DFT results

We ran r²SCAN+SOC on electrons in K4SrU3O12 [Im-3m] (remark: The undoped crystal's own electrons and holes change the coefficient by 10 μV/K or more up to 10¹⁸ per cm³ at 900 K, and the second set's often at heavier doping and lower temperature too. Those values hang on the gap, and on giving electrons and holes the same relaxation time. r2SCAN usually makes a gap too narrow; The electrons are so heavy that they may hop rather than move in bands, which the calculation assumes) and found that its peak relaxation-time-normalized power factor at 300 K is 3.0 ×10¹⁰ W/(m K² s), its peak relaxation-time-normalized power factor at 600 K is 4.0 ×10¹⁰ W/(m K² s) and its peak relaxation-time-normalized power factor at 900 K is 5.2 ×10¹⁰ W/(m K² s).

When SnPdLu [P-62m] is calculated with DFT (PBEsol), the formation energy from the elements is -0.94 eV/atom.

When the (001) surface plane of CaSe₂O₅ (calcium pyroselenite) [C2/c] (13.4 Å thick film) is calculated with hybrid DFT (HSE06), the surface electron affinity is 2.39 eV.

When LaSeO₃F [P2₁/c] is calculated with DFT (r2SCAN), the Vzz at the La nucleus is -7.29 ×10²¹ V/m², the lanthanum electric field gradient (EFG) asymmetry parameter is 0.70, the unsigned quadrupole coupling constant (QCC) of La is 36.3 MHz, the max. NQR freq. (La) is 7.38 MHz, the Vzz at the Se nucleus is -36.1 ×10²¹ V/m² and the selenium electric field gradient (EFG) asymmetry parameter is 0.17.

When single-layer WSe₂ on a TaC(100) electrode is calculated with r²SCAN+rVV10 with HSE06 band edges (remark: this method failed a lab check: a barrier's change between two contacts, against spectra), the barrier height ΦBn is 0.340 eV and the barrier height ΦBp is 1.41 eV.

We ran r²SCAN+rVV10 with HSE06 band edges on the Cd vacancy in Cd₂HgS₃ [Cc] (4a (0.5, 0.08, 0.5), allowed μi giving the lowest defect ΔHf) (remark: further charges may be stable) and found that its formation energy (charge +4, Fermi level at VBM) is 0.75 eV, its formation energy (charge +3, Fermi level at VBM) is 0.86 eV, its formation energy (charge +2, Fermi level at VBM) is 0.86 eV, its formation energy (charge 0, Fermi level at VBM) is 1.90 eV and its formation energy (charge -2, Fermi level at VBM) is 3.62 eV.

When CaSeO₄ (calcium selenate) [Cmce] (temperature: 300 K) is calculated with DFT (r2SCAN), the phonon frequency below which 50% of the heat is carried is 61 1/cm and the phonon frequency below which 90% of the heat is carried is 172 1/cm.

We ran r²SCAN+D3(BJ)-ATM on a free-standing 2D crystal of ordered SnSe₁.₅Te₀.₅ [Pmn2₁] (2L) and found that its cleavage energy Ecl is 0.25 J/m^2.

We ran PET-OMAD-S (machine-learned potential) on ScAuIn5 [P4/mmm] (-1% uniaxial strain along [001]) and found that its strain energy per atom is 0.190 meV atom⁻¹ and its uniaxial stress (tension positive) is -0.267 GPa.

We ran DFT (r2SCAN) on Al₂Co₃Si₃ [P-1] and found that its magnetic moment per atom is 0.12 Bohr magnetons per atom.

When the neutral S vacancy (site 2 of 2) in CdPb₂S₃ [Immm] (30-atom cell, chemical potentials of the pure elements) is calculated with DFT (r2SCAN), the formation energy is 2.54 eV.

When Ga₂NiHf₆ [P-62m] is calculated with DFT (PBEsol), the lowest optical phonon frequency at Γ (imaginary shown as negative) is 90.47 1/cm.